Calculated properties

Ge–AlP0.625Sb0.375 heterointerface grown on Ge(110)
functional: HSE06 + SOC
remark: this method failed a lab check: barrier for electrons
barrier height for electrons going from Ge to AlP0.625Sb0.375: -0.234 eV

Si0.1875Ge0.8125–Si0.03125Ge0.96875 heterointerface grown on Ge(001)
functional: HSE06 + SOC
barrier height for electrons going from Si0.1875Ge0.8125 to Si0.03125Ge0.96875: 0.005 eV
barrier height for holes going from Si0.1875Ge0.8125 to Si0.03125Ge0.96875: -0.096 eV
theoretical Eg(Si0.1875Ge0.8125): 0.824 eV
theoretical Eg(Si0.03125Ge0.96875): 0.733 eV

Al0.25Ga0.75P–In0.0625Al0.9375P heterointerface grown on GaP(001)
functional: HSE06 + SOC
barrier height for electrons going from Al0.25Ga0.75P to In0.0625Al0.9375P: -0.427 eV
barrier height for holes going from Al0.25Ga0.75P to In0.0625Al0.9375P: 0.351 eV
theoretical Eg(Al0.25Ga0.75P): 2.226 eV
theoretical Eg(In0.0625Al0.9375P): 2.150 eV

MgS0.4375Se0.5625–Hg0.3125Zn0.6875Se heterointerface grown on GaAs(001)
functional: HSE06 + SOC
barrier height for electrons going from MgS0.4375Se0.5625 to Hg0.3125Zn0.6875Se: -1.25 eV
barrier height for holes going from MgS0.4375Se0.5625 to Hg0.3125Zn0.6875Se: -1.22 eV
theoretical Eg(MgS0.4375Se0.5625): 3.72 eV
theoretical Eg(Hg0.3125Zn0.6875Se): 1.26 eV

Cd0.5Mg0.5Se0.375Te0.625–MgS0.4375Te0.5625 heterointerface grown on CdSe0.6875Te0.3125(001)
functional: HSE06 + SOC
barrier height for electrons going from Cd0.5Mg0.5Se0.375Te0.625 to MgS0.4375Te0.5625: 0.584 eV
barrier height for holes going from Cd0.5Mg0.5Se0.375Te0.625 to MgS0.4375Te0.5625: 0.337 eV
theoretical Eg(Cd0.5Mg0.5Se0.375Te0.625): 1.917 eV
theoretical Eg(MgS0.4375Te0.5625): 2.838 eV

In0.125Al0.875As/In0.3125Ga0.6875P on GaAs(110)
functional: HSE06 + SOC
barrier height for electrons going from In0.125Al0.875As to In0.3125Ga0.6875P: 0.083 eV
barrier height for holes going from In0.125Al0.875As to In0.3125Ga0.6875P: 0.028 eV
theoretical Eg(In0.125Al0.875As): 1.813 eV
theoretical Eg(In0.3125Ga0.6875P): 1.924 eV

CdSe–MgTe heterointerface grown on Zn0.625Cd0.375Te(001)
functional: HSE06 + SOC
barrier height for electrons going from CdSe to MgTe: 1.83 eV
barrier height for holes going from CdSe to MgTe: -0.0955 eV
theoretical Eg(CdSe): 1.29 eV
theoretical Eg(MgTe): 3.02 eV

In0.9375Ga0.0625As0.9375Sb0.0625/In0.625Al0.375As0.8125Sb0.1875 on InAs(001)
functional: HSE06 + SOC
barrier height for electrons going from In0.9375Ga0.0625As0.9375Sb0.0625 to In0.625Al0.375As0.8125Sb0.1875: 0.510 eV
barrier height for holes going from In0.9375Ga0.0625As0.9375Sb0.0625 to In0.625Al0.375As0.8125Sb0.1875: 0.0391 eV
theoretical Eg(In0.9375Ga0.0625As0.9375Sb0.0625): 0.202 eV
theoretical Eg(In0.625Al0.375As0.8125Sb0.1875): 0.751 eV

BaZr0.75Sn0.25O3/PbSnO3 on BaZr0.75Sn0.25O3(001)
functional: a dielectric-dependent hybrid + SOC
remark: this method failed a lab check: barrier for electrons
barrier height for electrons going from BaZr0.75Sn0.25O3 to PbSnO3: -1.857 eV

InAs–AlSb heterointerface grown on GaSb(001)
functional: HSE06 + SOC
barrier height for electrons going from InAs to AlSb: 1.39 eV
barrier height for holes going from InAs to AlSb: -0.195 eV
theoretical Eg(InAs): 0.263 eV
theoretical Eg(AlSb): 1.46 eV
experiment: the interface of AlSb with InAs: conduction band offset 1.36 eV (in size, 298 K), valence band offset 0.18 eV (AlSb's edge is the higher, (001) face)

GaP–Al0.375Ga0.625P heterointerface grown on GaP(001)
functional: HSE06 + SOC
barrier height for electrons going from GaP to Al0.375Ga0.625P: -0.220 eV
barrier height for holes going from GaP to Al0.375Ga0.625P: 0.217 eV
theoretical Eg(GaP): 2.218 eV
theoretical Eg(Al0.375Ga0.625P): 2.215 eV

Hg0.375Cd0.25Mg0.375S–Hg0.3125Zn0.5625Cd0.125S0.125Se0.875 heterointerface grown on InP(110)
functional: HSE06 + SOC
barrier height for electrons going from Hg0.375Cd0.25Mg0.375S to Hg0.3125Zn0.5625Cd0.125S0.125Se0.875: -0.116 eV
barrier height for holes going from Hg0.375Cd0.25Mg0.375S to Hg0.3125Zn0.5625Cd0.125S0.125Se0.875: -0.601 eV
theoretical Eg(Hg0.375Cd0.25Mg0.375S): 1.89 eV
theoretical Eg(Hg0.3125Zn0.5625Cd0.125S0.125Se0.875): 1.17 eV

Si0.1875Ge0.8125–Si heterointerface grown on Si0.25Ge0.75(001)
functional: HSE06 + SOC
barrier height for electrons going from Si0.1875Ge0.8125 to Si: -0.763 eV
barrier height for holes going from Si0.1875Ge0.8125 to Si: 0.458 eV
theoretical Eg(Si0.1875Ge0.8125): 0.932 eV
theoretical Eg(Si): 0.627 eV

Al0.875Ga0.125As/Al0.375Ga0.625As on AlAs(001)
functional: HSE06 + SOC
barrier height for electrons going from Al0.875Ga0.125As to Al0.375Ga0.625As: 0.108 eV
barrier height for holes going from Al0.875Ga0.125As to Al0.375Ga0.625As: -0.304 eV
theoretical Eg(Al0.875Ga0.125As): 1.983 eV
theoretical Eg(Al0.375Ga0.625As): 1.786 eV

Mg0.125Zn0.875O–Cd0.25Zn0.75O heterointerface grown on Mg0.1875Zn0.8125O(10−10)
functional: HSE06 + SOC
barrier height for electrons going from Mg0.125Zn0.875O to Cd0.25Zn0.75O: -0.654 eV
theoretical Eg(Mg0.125Zn0.875O): 2.74 eV
theoretical Eg(Cd0.25Zn0.75O): 1.92 eV

Ge–Zn0.5Mg0.5S0.5Se0.5 heterointerface grown on GaAs(110)
functional: HSE06 + SOC
remark: this method failed a lab check: barrier for electrons
barrier height for electrons going from Ge to Zn0.5Mg0.5S0.5Se0.5: 0.221 eV